At the DFT-r2SCAN level, Cu4Ga2MgMn in P4/mmm shows a CIELAB lightness L* of 76, a color coordinate a* of 4, a CIE 1976 b* coordinate of -1 and a metric chroma C*ab of 4.
According to DFT-r2SCAN, Ca2FeAgN in P4/mmm has a CIELAB lightness L* of 77, a color coordinate a* of -6, a CIE 1976 b* coordinate of 0.00 and a metric chroma C*ab of 6.
At the DFT-r2SCAN level, Mg2PdSn2 in I41/amd shows a CIELAB lightness L* of 81, a color coordinate a* of 1, a CIE 1976 b* coordinate of 1 and a metric chroma C*ab of 1.
At the DFT-r2SCAN level, Ag5AuBa6 in Cmmm shows a CIELAB lightness L* of 65, a color coordinate a* of -5, a CIE 1976 b* coordinate of -17 and a metric chroma C*ab of 18.
At the DFT-r2SCAN level, NpPd2Si2 in I4/mmm shows a CIELAB lightness L* of 76, a color coordinate a* of 1, a CIE 1976 b* coordinate of 9 and a metric chroma C*ab of 9.
At the DFT-r2SCAN level, HfPd5Sb in P4/mmm shows a CIELAB lightness L* of 82, a color coordinate a* of 0.00, a CIE 1976 b* coordinate of 2 and a metric chroma C*ab of 2.
According to DFT-r2SCAN, CdLa2Si2 in P4/mbm has a CIELAB lightness L* of 78, a color coordinate a* of -3, a CIE 1976 b* coordinate of 4 and a metric chroma C*ab of 5.
At the DFT-r2SCAN level, VCrIr2 in P4/mmm shows a CIELAB lightness L* of 83, a color coordinate a* of -1, a CIE 1976 b* coordinate of 0.00 and a metric chroma C*ab of 1.
At the DFT-r2SCAN level, PdSi2Y in Pnma shows a CIELAB lightness L* of 77, a color coordinate a* of 1, a CIE 1976 b* coordinate of 5 and a metric chroma C*ab of 5.
According to DFT-r2SCAN, AsPt2Te in P-6m2 has a CIELAB lightness L* of 86, a color coordinate a* of -2, a CIE 1976 b* coordinate of 1 and a metric chroma C*ab of 2.
According to DFT-r2SCAN, AgSe2Te in I4mm has a CIELAB lightness L* of 88, a color coordinate a* of 1, a CIE 1976 b* coordinate of -2 and a metric chroma C*ab of 2.
At the DFT-r2SCAN level, Ba3Ga4Ru4 in I-43m shows a CIELAB lightness L* of 72, a color coordinate a* of 12, a CIE 1976 b* coordinate of 0.00 and a metric chroma C*ab of 12.
At the DFT-r2SCAN level, AuCu3In in Imma shows a CIELAB lightness L* of 85, a color coordinate a* of 0.00, a CIE 1976 b* coordinate of 9 and a metric chroma C*ab of 9.
At the DFT-r2SCAN level, HfMnFe4 in F-43m shows a CIELAB lightness L* of 82, a color coordinate a* of 0.00, a CIE 1976 b* coordinate of 5 and a metric chroma C*ab of 5.
According to DFT-r2SCAN, Mg3Pd4Sn in I4/mmm has a CIELAB lightness L* of 79, a color coordinate a* of 8, a CIE 1976 b* coordinate of 24 and a metric chroma C*ab of 26.
According to DFT-r2SCAN, AgAl4Au3Ca2 in P-4m2 has a CIELAB lightness L* of 84, a color coordinate a* of 3, a CIE 1976 b* coordinate of 1 and a metric chroma C*ab of 3.
At the DFT-r2SCAN level, CeIn2 in Imma shows a CIELAB lightness L* of 78, a color coordinate a* of -1, a CIE 1976 b* coordinate of 0.00 and a metric chroma C*ab of 2.
According to r²SCAN+rVV10, LaPTeY in R3m has a CIELAB lightness L* of 59, a color coordinate a* of 5, a CIE 1976 b* coordinate of -3 and a metric chroma C*ab of 6.
According to DFT-r2SCAN, InMg in Pmma has a CIELAB lightness L* of 92, a color coordinate a* of -1, a CIE 1976 b* coordinate of -4 and a metric chroma C*ab of 4.
According to DFT-r2SCAN, Pt3Y3Zn in Cmcm has a CIELAB lightness L* of 79, a color coordinate a* of 1, a CIE 1976 b* coordinate of 13 and a metric chroma C*ab of 13.
At the DFT-r2SCAN level, CaRh2GaGe in I4mm shows a CIELAB lightness L* of 76, a color coordinate a* of 2, a CIE 1976 b* coordinate of 3 and a metric chroma C*ab of 3.
At the DFT-r2SCAN level, CaMg4Rh in Pmma shows a CIELAB lightness L* of 81, a color coordinate a* of 4, a CIE 1976 b* coordinate of -1 and a metric chroma C*ab of 4.
At the DFT-r2SCAN level, Ag2Au3In in Cmmm shows a CIELAB lightness L* of 90, a color coordinate a* of -3, a CIE 1976 b* coordinate of 8 and a metric chroma C*ab of 9.
According to DFT-r2SCAN, CaBi2F11 in Ibam has a CIELAB lightness L* of 26, a color coordinate a* of -4, a CIE 1976 b* coordinate of -11 and a metric chroma C*ab of 12.
According to DFT-r2SCAN, Mg2Ag2Al in C2/c has a CIELAB lightness L* of 86, a color coordinate a* of 0.00, a CIE 1976 b* coordinate of -6 and a metric chroma C*ab of 6.
According to DFT-r2SCAN, Ir5Y2Zn5 in Pmmm has a CIELAB lightness L* of 81, a color coordinate a* of 1, a CIE 1976 b* coordinate of 5 and a metric chroma C*ab of 5.
At the DFT-r2SCAN level, LaMg2Sn2Zn2 in R-3m shows a CIELAB lightness L* of 81, a color coordinate a* of 0.00, a CIE 1976 b* coordinate of -4 and a metric chroma C*ab of 4.
According to DFT-r2SCAN, Al2PdPt2ZnZr3 in Amm2 has a CIELAB lightness L* of 81, a color coordinate a* of -1, a CIE 1976 b* coordinate of 5 and a metric chroma C*ab of 5.
At the DFT-r2SCAN level, Cu2LaSc in R-3m shows a CIELAB lightness L* of 78, a color coordinate a* of 4, a CIE 1976 b* coordinate of 3 and a metric chroma C*ab of 5.
According to r²SCAN+rVV10, BiIn2SnTe4 in P2/m has a CIELAB lightness L* of 85, a color coordinate a* of 3, a CIE 1976 b* coordinate of 1 and a metric chroma C*ab of 3.
According to r²SCAN+rVV10, NiSe3SnZr in Cmcm has a CIELAB lightness L* of 73, a color coordinate a* of 1, a CIE 1976 b* coordinate of 6 and a metric chroma C*ab of 6.
At the DFT-r2SCAN level, CsCl-type IrLu shows a CIELAB lightness L* of 83, a color coordinate a* of -5, a CIE 1976 b* coordinate of 38 and a metric chroma C*ab of 38.